Simulation summary

* KMgNaO₄Ti [I-4, No. 82]: DFT-r2SCAN total spin moment 0.00 μB/formula unit
* OsV₃ [Pm-3n, No. 223]: DFT-PBE total spin moment 0.00 μB/formula unit
* NbO₄Ta [P2₁, No. 4]: HSEsol total spin moment 0.00 μB/formula unit
* B₃Ca₄GdO₁₀ [Cm, No. 8]: PBE0 (remark: in its own antiferromagnetic order) total spin moment 0.00 μB/formula unit
* BaFeO₆ScSr [F-43m, No. 216]: DFT-r2SCAN (remark: another spin order may be lower) total spin moment 3.0 μB/formula unit
* La₃NSb [Cmcm, No. 63]: DFT-r2SCAN total spin moment 0.00 μB/formula unit
* PtSi₂Zr₂ [Immm, No. 71]: DFT-r2SCAN total spin moment 0.00 μB/formula unit
* CrGeS₃SeTl [P2₁/m, No. 11]: DFT-r2SCAN (remark: the magnetic order is undecided) total spin moment 3.00 μB/formula unit
* B2 NiMn [Pm-3m]: DFT-r2SCAN total spin moment 4.81 μB/formula unit
* Au₃Cd₄ [I-43d, No. 220]: DFT-r2SCAN total spin moment 0.00 μB/formula unit
* CrF₆PdRb [F-43m, No. 216]: DFT-r2SCAN total spin moment 5.00 μB/formula unit
* Ga₃NbTi₅ [P6₃/mcm, No. 193]: DFT-r2SCAN total spin moment 1.4 μB/formula unit
* Cu3TiTa3O11 [Cc]: r2SCAN+U total spin moment 0.00 μB/formula unit
* CuNiPtO4 [P4122]: r2SCAN+U (remark: the magnetic order is undecided) total spin moment 1.00 μB/formula unit
* BiC₃Pd₅ [C2/c, No. 15]: DFT-r2SCAN total spin moment 0.00 μB/formula unit
* CrO₂ [I4/m, No. 87]: DFT-PBE total spin moment 2.00 μB/formula unit
* ReSe₄Ti [P-6m2, No. 187]: DFT (LDA) total spin moment 0.00 μB/formula unit
* SrZn4 [Cmcm]: DFT-r2SCAN total spin moment 0.00 μB/formula unit
* Cs₂F₇KV [P4/mbm, No. 127]: DFT-r2SCAN (remark: another spin order may be lower) total spin moment 1.00 μB/formula unit
* Co₂Fe₅PdPt₂ [P4/mmm, No. 123]: DFT-PBEsol (remark: another spin order may be lower) total spin moment 18.20 μB/formula unit
* Be₂HfN₂ [P6₃/mmc, No. 194]: DFT-r2SCAN total spin moment 0.00 μB/formula unit
* KO₃Sn₂Tl [P2₁3, No. 198]: DFT-r2SCAN total spin moment 0.00 μB/formula unit
* CaPb₃Te₄ [Pm-3m, No. 221]: DFT-r2SCAN total spin moment 0.00 μB/formula unit
* HfMg₂NaZr₂ [P-6m2, No. 187]: r2SCAN+rVV10 total spin moment 0.00 μB/formula unit
* IrN₂ [Pa-3, No. 205]: DFT-r2SCAN total spin moment 0.00 μB/formula unit
* K2Lu3Zn6Ge4 [P3m1]: DFT-r2SCAN total spin moment 0.00 μB/formula unit
* CrFN [Cmmm, No. 65]: MS2 (remark: another spin order may be lower) total spin moment 2.00 μB/formula unit
* AlAsSe [Pm, No. 6]: r2SCAN+rVV10 total spin moment 0.00 μB/formula unit
* MnCrB4 [P6/mmm]: DFT-HSE06 total spin moment 5.43 μB/formula unit
* K₂Te₂Zn [Ibam, No. 72]: r2SCAN+rVV10 total spin moment 0.00 μB/formula unit
* AuPt₄Tb [F-43m, No. 216]: DFT-HSE06 (remark: another spin order may be lower) total spin moment 6.04 μB/formula unit
* Al₄Co₃Pt [R3, No. 146]: DFT-HSE06 (remark: another spin order may be lower) total spin moment 4.99 μB/formula unit